Formula; Symmetry; Case; expt.; Functional; Remark; Result
PbV2O10P2; P21/c; -; -; r2SCAN+U; -; "mean atoms-in-molecules (AIM) basin volume for Pb 22.1 Å³; mean atoms-in-molecules (AIM) basin volume for V 7.6 Å³; mean atoms-in-molecules (AIM) basin volume for P 2.8 Å³; mean atoms-in-molecules (AIM) basin volume for O 14.6 Å³"
Y5NiPb3; P63/mcm; -; -; r2SCAN; -; bulk modulus 63 GPa
AgSbF6; Ia-3; -; -; HSE06; -; theoretical E_gap 3.73 eV
WCuCsTe4; I-4; -; -; r2SCAN+rVV10; -; "density 6.18 g cm⁻³; atomisation energy per atom 3.67 eV atom⁻¹"
MnCoKS3; P21/m; -; -; r2SCAN shifted to the HSE06 gap; -; "theoretical energy difference ΔE (absorption onset minus band gap) 0.80 eV; threshold energy for direct absorption of 10 per micrometer 1.43 eV; η_max of an ideal 0.5 μm thick solar cell (direct transitions only) 9.6 %"
HgCdTeSe; R3m; interstitial H; -; r2SCAN+rVV10 with HSE06 band edges; -; "E(+/0) - E_VBM 0.40 eV; E_CBM - E(+/0) 0.00 eV"
IrRhGd2; Fm-3m; -; -; r2SCAN; -; E_f -0.79 eV atom⁻¹
Ag4SrAs2; P42/mnm; -; -; r2SCAN; -; average interband ε₂ between 800 and 2500 nm 9.8
Bi2Y2GdLa; C2/m; -; -; r2SCAN; -; total magnetic moment per atom 1.54 μ_B/atom
TiTa5C4; C2/m; -; -; r2SCAN; -; volume per atom 12.6 Å³ per atom
Au2Ca4Ge; R-3m; -; -; r2SCAN; -; "imaginary part of the interband dielectric function at 0.5 eV 38; imaginary part of the interband dielectric function at 0.75 eV 36; imaginary part of the interband dielectric function at 1 eV 26; imaginary part of the interband dielectric function at 1.25 eV 26; imaginary part of the interband dielectric function at 1.5 eV 23; imaginary part of the interband dielectric function at 2 eV 19"
SnPtSr; P-62m; -; -; r2SCAN; -; "unscreened Drude plasma energy 3.69 eV; lowest bare plasma energy over all polarisations 3.12 eV; energy of the lowest plasmon mode 12.81 eV; Q_LSP (−ε′/ε″) at 633 nm 0.09; fraction of incident sunlight absorbed by an opaque specimen 47 %; luminous transmittance of a 10 nm thick film 33 %"
Ho2Ge2O7 pyrogermanate; -; -; -; r2SCAN; -; "Ho 5d orbital occupancy per atom 1.1; occupied Ho 5d band center relative to the valence band maximum -2.35 eV; Ge 4s orbital occupancy per atom 0.5; occupied Ge 4s band center relative to the valence band maximum -6.56 eV; Ge 4p orbital occupancy per atom 1.0; occupied Ge 4p band center relative to the valence band maximum -3.49 eV"
LaSrTeSe; R3m; -; -; r2SCAN+rVV10; -; N(EF) 0.48 per eV per atom
Hf2VPt; P4/mmm; -; -; r2SCAN; -; "unscreened plasma frequency 4.27 eV; Fermi-surface rms average of vF 4.30 ×10⁵ m/s; ρ0λ product 12.9 ×10⁻¹⁶ Ω m²; lowest plasma frequency ωp 3.62 eV; maximum Drude plasma frequency 4.56 eV; electrical resistivity times electron mean free path (ρ·λ) for transport along the best axis 11.9 ×10⁻¹⁶ Ω m²"
BaPt5Sn2; Immm; -; -; r2SCAN; -; "orbital-resolved DOS at EF for Ba 5d (eV⁻¹ per Ba atom) 0.44; orbital-resolved DOS at EF for Pt 5d (eV⁻¹ per Pt atom) 0.47; orbital-resolved DOS at EF for Sn 5s (eV⁻¹ per Sn atom) 0.051; orbital-resolved DOS at EF for Sn 5p (eV⁻¹ per Sn atom) 0.50"
Ga7Mg12Ba2; P-3; -; -; r2SCAN; -; "Ba-site Vzz -4.10 ×10²¹ V/m²; electric field gradient asymmetry η at the barium nucleus 0.00; absolute value of eQV_zz/h at the barium nucleus 23.4 MHz; highest ν_NQR(Ba) 11.7 MHz"
Ni2UO10P2; C2/m; -; -; r2SCAN+U; -; "hole effective mass along the b axis 1.5 m_0; a-axis hole effective mass 4.6 m_0; out-of-plane hole effective mass (⊥ ab) 22 m_0"
BaC4O4; I4/mcm; window: 120 400; -; HSE06; -; "HSE06-calculated scattering efficiency S of the strongest Raman band in the 120–400 cm⁻¹ region 321.7 10⁻⁹ per cm and steradian; HSE06-calculated total Raman efficiency S_tot in the 120–400 cm⁻¹ window without LO lines 708.9 10⁻⁹ per cm and steradian; area of the most intense Raman band in the 120–400 cm⁻¹ range as a percentage of the full-spectrum area (HSE06) 31 %; HSE06 maximum zone-center phonon frequency without the non-analytical term correction 1872 cm⁻¹"
V5Ba5O14; P-3m1; -; -; PBEsol; doubtful; volume per atom 14.1 Å³ per atom
SnRu5Sc6; Immm; Mössbauer signal from 99Ru nuclei; -; r2SCAN; -; site-averaged isomer shift δIS (rel. to Ru metal) -0.14 mm/s
Zn4Cu4Ni; I4/mmm; -; -; r2SCAN; -; "mean atoms-in-molecules (AIM) basin volume for Ni 12.0 Å³; mean atoms-in-molecules (AIM) basin volume for Cu 12.1 Å³; mean atoms-in-molecules (AIM) basin volume for Zn 12.4 Å³"
antipolar orthorhombic ZrO2; -; Zr_{i}; -; r2SCAN with HSE06 band edges; further charges may be stable; FWHM at 300 K of the luminescence from hole capture by a centre of charge +3 0.60 eV
NiSc2As; Amm2; -; -; r2SCAN+rVV10; -; bulk modulus 113 GPa
Be2Ta3; P4/mbm; -; -; r2SCAN; -; "spectral width of the hyperbolic regime 0.00 eV; average interband ε₂ between 800 and 2500 nm 35"
Ag2Pt2La3Ge4; Immm; -; -; r2SCAN; -; "La 5d orbital occupancy per atom 2.0; occupied La 5d band centre relative to EF -2.43 eV; La 4f orbital occupancy per atom 0.2; occupied La 4f band centre relative to EF -1.73 eV; Pt 5d orbital occupancy per atom 8.9; occupied Pt 5d band centre relative to EF -3.49 eV"
LiNdSn; P63mc; -; -; r2SCAN; -; average interband ε₂ between 800 and 2500 nm 18
PdSrSb; P-6m2; -; -; PBEsol; -; "min. optical phonon freq. at Γ (imag. as negative) 89.15 cm⁻¹; basal-plane ρe-ph at 300 K 16.99 uOhm cm; c-axis ρe-ph at 300 K 78.94 uOhm cm; EPC constant λ 0.464; electron mean free path at 300 K 7.146 nm"
TlF; P63/mmc; -; TlF (Pbcm): refractive index 2.055 (at 589 nm); HSE06+BSE; -; "lowest direct exciton binding energy 0.628 eV; spectral position of the lowest-energy bright exciton 3.309 eV; real part of the complex refractive index at 589 nm with excitonic effects 2.271"
VScSr2O6; Fm-3m; -; -; r2SCAN; -; "electron effective mass for density of states calculations 4.0 m_0; effective density of states in the conduction band at 300 K 2e+20 cm^-3; E_CB2 − E_CB1 0.00 eV; hole effective mass mp* 2.0 m_0; effective hole mass for density of states calculations 5.5 m_0; 300 K effective density of valence-band states NV 3.2e+20 cm^-3"
Hg3Cd3SSe5; Cm; -; -; Stillinger-Weber (force field); -; bulk modulus 54 GPa
NaScS2; P3m1; -; -; revM11; -; median optical transition energy E_med 12.23 eV